{"formula": "Ti2MnFeRuCu", "sg": "#123", "xc": "DFT (r2SCAN)", "remark": "the magnetic order is undecided", "magnetic moment [μB per formula unit]": 1.39}
{"formula": "Ni2Se3S", "sg": "#148", "xc": "r²SCAN+rVV10", "magnetic moment [μB per formula unit]": 0.00}
{"formula": "PbCoSO", "sg": "#63", "xc": "DFT-PBE", "remark": "another spin order may be lower", "magnetic moment [μB per formula unit]": 3.00}
{"formula": "YFe2Ge2", "sg": "I4/mmm", "xc": "DFT (r2SCAN)", "magnetic moment [μB per formula unit]": 5.28}